With r²SCAN, we obtain for CeAsP4 (P21/m) a cell volume of 270.2 Å³ and a number of formula units Z of 2. With r²SCAN, we obtain for Y6Bi3TeSe2 (C2/m) a cell volume (Z = 2) of 685.8 Å³.